Formula & Symmetry & Case & Method & Cubic anharmonicity of the forces at classical thermal amplitudes as a percentage of the harmonic term & Four-phonon percentage of the total scattering rate of heat-carrying phonons \\
\hline
Cd$_{2}$HgSe$_{3}$ & Cc & calculated at 300 K & r2SCAN+rVV10 & 26 & 36 \\